Calculated properties

Task: estimate the Meep, on r2SCAN with the gap of HSE06 result for Ti$_{2}$Gd$_{2}$O$_{7}$ [Fd-3m] (gap: HSE06).
Answer: mask-induced best-focus difference between two pitches 13.4 nm and contrast of the reticle's dense line/space pattern 100 %

Q: What does an index that was given by hand give for Au$_{7}$Pt [Fm-3m] (gap: HSE06) (remark: with an index that was given by hand)?
A: The mask-induced best-focus difference between two pitches is 14.1 nm, the thickness for OD 3 at 193 nm is 78 nm, the contrast of the reticle's dense line/space pattern is 99.6 %, the thin-film refractive index (n) at λ = 193 nm is 2.90 and the k$_{film}$(193 nm) is 1.30.